In2Ga3P2As3 (Imm2)
functional: optPBE-vdW
unit-cell volume: 502.0 Å³
number of atoms in the cell: 20